DFT results

When Pb2ZrHfO6 (#99) is calculated with BLYP, the unit cell volume is 153.3 Å³ and the number of formula units Z is 1.
We ran DFT-r2SCAN on NiCoTe6 (#148) and found that its unit cell volume (hexagonal axes, Z = 3) is 569.8 Å³ and its volume per atom is 23.74 Å³.
We ran r2SCAN-L on V4ZnC2As (#187) and found that its cell volume is 95.73 Å³ and its number of atoms in the cell is 8.
When CaF2 (#62) is calculated with DFT (LDA), the unit cell volume (12 atoms) is 138.1 Å³ and the volume per atom is 11.51 Å³.
We ran r2SCAN+U on LiFe(SO4)2 (#4) and found that its unit cell volume is 272.2 Å³ and its number of formula units Z is 2.
We ran r2SCAN+U on Bi2WO6 (#42) and found that its cell volume V is 502.6 Å³ and its number of atoms in the cell is 36.
When Hg2WO4 (#15) is calculated with r2SCAN+U, the volume of the conventional unit cell is 458.9 Å³ and the number of atoms in the cell is 28.
When TaPO5 (P4/nmm) is calculated with DFT-r2SCAN, the conventional cell volume (Z = 2) is 166.5 Å³.
We ran DFT-r2SCAN on Y3RuSi2 (#62) and found that its cell volume (Z = 4) is 541.2 Å³ and its volume per atom is 22.55 Å³.
When Ta5GaGe2 (#140) is calculated with DFT-r2SCAN, the unit cell volume (Z = 4) is 527.4 Å³.
We ran PET-OMAD-S (machine-learned potential) on PtNiSi2 (#26) and found that its unit cell volume is 106.6 Å³ and its number of formula units Z is 2.
When Li2Ba2AsBi (#187) is calculated with PET-OMat-S (machine-learned potential), the unit cell volume is 185.1 Å³ and the number of formula units Z is 1.
We ran DFT-r2SCAN on FeZn2Ga6 (#189) and found that its conventional cell volume (9 atoms) is 139.6 Å³ and its volume per atom is 15.51 Å³.
When KSc2Se6 (#71) is calculated with r2SCAN+rVV10, the unit cell volume is 449.8 Å³ and the number of formula units Z is 2.
We ran PET-OMat-S (machine-learned potential) on triphylite (LiFePO4) (remark: not the ground state) and found that its unit cell volume is 301.5 Å³ and its number of atoms in the cell is 28.
We ran DFT-r2SCAN on CuZn2Ga (#194) and found that its unit-cell volume is 115.2 Å³, its number of atoms in the cell is 8 and its volume per atom is 14.40 Å³.
We ran r2SCAN+U on Ba2CoFeO6 (P4mm) and found that its cell volume is 124.1 Å³ and its number of atoms in the cell is 10.
We ran DFT-r2SCAN on Sc2PAlO6 (#146) and found that its conventional cell volume (hexagonal axes) is 338.1 Å³ and its number of atoms in the cell is 30.
When Pd4Hg2SbTe2 (#194) is calculated with DFT-r2SCAN, the unit cell volume is 385.7 Å³ and the number of atoms in the cell is 18.
We ran vdW-DF2 on In5GaSb5As (#156) and found that its cell volume V (12 atoms) is 452.1 Å³ and its volume per atom is 37.67 Å³.
We ran DFT-PBEsol on Ba2Sb2O7 (#74) and found that its volume of the conventional unit cell (44 atoms) is 649.3 Å³ and its volume per atom is 14.76 Å³.
When Ti5Sn2B8 (#164) is calculated with r2SCAN+rVV10, the unit cell volume (Z = 1) is 163.9 Å³ and the volume per atom is 10.93 Å³.
When Sr2MnPt3As4 (P-4m2) is calculated with DFT-r2SCAN, the volume of the conventional unit cell (10 atoms) is 201.4 Å³.
When ordered CdTe0.75S0.25 (#8) is calculated with PET-OMat-S+D3(BJ) (machine-learned potential), the unit cell volume (16 atoms) is 514.1 Å³ and the volume per atom is 32.13 Å³.